Computed values

[r²SCAN] HfOsAs [P-62m]: N_5d(EF) of Hf in states/(eV·Hf atom) = 0.76, N_5d(EF) of Os in states/(eV·Os atom) = 0.75, N_4s(EF) of As in states/(eV·As atom) = 0.046, N_4p(EF) of As in states/(eV·As atom) = 0.17
[r²SCAN] BaAu3Ga [I4mm]: elastic constant C11 = 100 GPa, elastic constant C12 = 39.6 GPa, elastic constant C13 = 65.3 GPa, elastic constant C33 = 99.0 GPa, elastic constant C44 = 16.8 GPa, elastic constant C66 = 5.1 GPa
[r²SCAN] BaZnPF [P4/nmm], (100) surface, ending in BaZnPF over BaZnPF, from the bulk band edges: valence band maximum below the vacuum level = 3.59 eV
[HSE06 with spin–orbit coupling] Ca3UO6 [R-3], holes: maximum PF/τ at 300 K = 5.9 ×10¹⁰ W/(m K² s), maximum PF/τ at 600 K = 9.7 ×10¹⁰ W/(m K² s), maximum PF/τ at 900 K = 9.7 ×10¹⁰ W/(m K² s)
[r²SCAN+U] γ-Na2UF6: EFG tensor eigenvalue Vzz for Na = 0.074 ×10²¹ V/m², asymmetry parameter of the electric field gradient at Na = 0.47, magnitude of the Na quadrupole coupling constant = 0.187 MHz, highest ν_NQR(Na) = 0.097 MHz
[r²SCAN] CeY3S6 [P21/m]: first-order pressure coefficient of the electronic gap = -69.9 meV/GPa, theoretical derivative of the band gap with respect to ln V = 5.15 eV, theoretical hydrostatic deformation potential of the lowest direct gap (dE/d ln V) = 5.22 eV, normalized volume derivative of the magnetic moment, (V/M)(dM/dV) = 0.21, K = 73.8 GPa
[r²SCAN] La3Rh2PdSn3 [P-62m]: unscreened Drude plasma frequency ħω_p = 2.93 eV, smallest eigenvalue of the unscreened plasma frequency tensor = 2.40 eV, lowest plasmon energy ħω_pl = 13.30 eV, solar absorptance at zero transmittance = 47 %, visible light transmittance of a 10 nm film = 23 %, spectral width of the hyperbolic regime = 0.00 eV
[HSE] NbMoC2 [P-62m]: mean atomic volume = 10.7 Å³/atom
[r²SCAN] ScMgZrZn [P4mm]: mean atoms-in-molecules (AIM) charge on Sc = 1.23 e, mean atoms-in-molecules (AIM) charge on Mg = 0.94 e, mean atoms-in-molecules (AIM) charge on Zr = -0.36 e, mean atoms-in-molecules (AIM) charge on Zn = -1.80 e
[HSE] InAl3NAs3 [P3m1]: theoretical electronic band gap = 0.00 eV
[r²SCAN with HSE06 band edges] PdGa5 on β-Ga2O3(001) (remark: this method failed its lab check): Schottky barrier height for electrons = 0.94 eV, Schottky barrier height for holes = 3.25 eV
[LDA] TiMoRu6 [P4/mmm]: density of states within about 0.2 eV of the Fermi energy = 1.176 states/eV per atom
[r²SCAN with spin–orbit coupling] Ba7Pd(BO3)6 [R-3], electrons (remark: The electrons are so heavy that they may hop rather than move in bands, which the calculation assumes): Seebeck coefficient at 900 K and a carrier concentration of 1e+18 cm⁻³ = -774 uV/K, Seebeck coefficient at 900 K and a carrier concentration of 1e+19 cm⁻³ = -584 uV/K, Seebeck coefficient at 900 K and a carrier concentration of 1e+20 cm⁻³ = -385 uV/K, Seebeck coefficient at 900 K and a carrier concentration of 1e+21 cm⁻³ = -177 uV/K
[HSE] La3Al5O12 garnet: formation energy per atom = -3.31 eV atom⁻¹
[r²SCAN] CsSi3O6(OH) [P212121]: mean atoms-in-molecules (AIM) charge on Cs = 0.92 e, mean atoms-in-molecules (AIM) charge on H = 0.67 e, mean atoms-in-molecules (AIM) charge on Si = 3.34 e, mean atoms-in-molecules (AIM) charge on O = -1.66 e
[HSE12s] MnNi2 [P21/m], under uniaxial strain of +3% in the [100] direction (remark: doubtful: the cells may be in different spin or electronic states, so their differences needn't come from the stated change): total magnetic moment per atom = 0.50 μ_B/atom